Calculated properties

| formula | space group | functional | result |
|---|---|---|---|
| tetragonal PbSnSe$_{2}$ (lead tin selenide) | P4/mmm | PW91 | unit cell volume 115.5 Å³; number of formula units Z 1; volume per atom 28.87 Å³ |
| orthorhombic Br$_{2}$Cl$_{3}$Na$_{5}$ | Immm | PET-OMat-S (machine-learned potential) | conventional cell volume (20 atoms) 497.7 Å³ |
| NaLaRhH6 | Pmmm | PBEsol | unit cell volume 94.59 Å³; number of atoms in the cell 9 |
| Ba3SnTi2O9 | P4/mmm | PBE | unit cell volume 202.7 Å³; number of formula units Z 1 |
| hexagonal BeWN$_{2}$ (beryllium tungsten nitride) | P-6m2 | r2SCAN | volume of the conventional unit cell (4 atoms) 41.08 Å³ |
| orthorhombic TaFe$_{2}$B$_{4}$ (tantalum iron boride) | Immm | r2SCAN | cell volume V (Z = 2) 120.8 Å³ |
| Li6Ni13Si6O32 | C2/m | r²SCAN+U | conventional cell volume 1026 Å³; number of atoms in the cell 114 |
| monoclinic vanadous chloride | C2/m | HSE06+D3(BJ) | volume of the unit cell 123.7 Å³; number of formula units Z 2 |
| orthorhombic As$_{2}$CdGeIn$_{2}$Sb$_{2}$ | Fmm2 | PET-OMat-S+D3(BJ) (machine-learned potential) | unit cell volume (32 atoms) 960.2 Å³ |
| Ba2Ru3O9 | I23 | r2SCAN | unit cell volume (56 atoms) 831.6 Å³ |
| cubic indium monobromide | Fm-3m | PBEsol | cell volume V 273.3 Å³; number of formula units Z 4 |
| KBi2NbSe6 | C2/m | PBEsol | unit-cell volume 1162 Å³; number of atoms in the cell 40 |
| rhombohedral Al$_{31}$As$_{31}$AtCu | R3m | r²SCANh | unit cell volume (hexagonal axes) 4410 Å³; number of formula units Z 3 |
| tetragonal Y$_{5}$InSe$_{4}$ (yttrium indium selenide) | I4/m | r²SCAN+rVV10 | volume of the conventional unit cell (20 atoms) 498.8 Å³ |
| orthorhombic intermetallic Ti$_{6}$WIr$_{5}$ | Cmmm | r2SCAN | unit cell volume 358.7 Å³; number of formula units Z 2 |
| rutile MgF2 | P42/mnm | PET-MAD (a learned potential that was trained on r²SCAN), at its own relaxed structure and not DFT's | unit-cell volume 64.80 Å³; number of atoms in the cell 6; volume per atom 10.80 Å³ |
| K2Na8O5 | I4/m | r2SCAN | cell volume 462.0 Å³; number of formula units Z 2; volume per atom 15.40 Å³ |
| ScInN2 | Pmmn | SevenNet-0 (machine-learned potential) | unit cell volume (8 atoms) 98.00 Å³ |
| SrAuTeF | P4/nmm | r2SCAN | cell volume V 178.8 Å³; number of formula units Z 2; volume per atom 22.35 Å³ |
| monoclinic Mg$_{2}$CdZn$_{2}$Te$_{5}$ (magnesium cadmium zinc telluride) | C2 | r²SCAN+rVV10 | volume of the unit cell 628.2 Å³; number of atoms in the cell 20 |
| orthorhombic Al$_{3}$B$_{8}$ (aluminum boride) | Cmmm | r2SCAN | cell volume (22 atoms) 197.6 Å³ |
| monoclinic HfIn$_{31}$Sn$_{16}$S$_{16}$ (hafnium indium tin sulfide) | P2 | r²SCAN+rVV10 | cell volume V 1946 Å³; number of atoms in the cell 64 |
| tetragonal Sr$_{3}$Ca$_{2}$Bi$_{2}$O$_{2}$ (strontium calcium bismuth oxide) | P-4m2 | PBEsol | cell volume V (Z = 1) 236.9 Å³ |
| rhombohedral intermetallic La$_{3}$IrCd$_{3}$ | R-3 | r2SCAN | cell volume V (hexagonal axes) 1187 Å³; number of atoms in the cell 42 |